Calculated properties

r2SCAN+rVV10 predicts that Zn2NH2F3 [C2, No. 5] has a hydrostatic piezoelectric coefficient of 12.2 pC/N, a least principal strain coefficient in a field along the polar axis of -8.6 pC/N, a largest piezoelectric shear coefficient of 29.5 pC/N and a largest coupling of a shear thickness vibration of 16.4 %.
r2SCAN+U gives Ni19O21 (nickel oxide) [Immm, No. 71] (remark: the magnetic order is undecided) a net magnetic moment of 0.00 μB per atom.